First-principles data

Tm5AuN3 (P4/mmm)
functional: DFT-r2SCAN
mass density: 11.75 g cm⁻³
energy relative to competing phases: 104 meV per atom
density of states at the Fermi level: 0.39 per eV per atom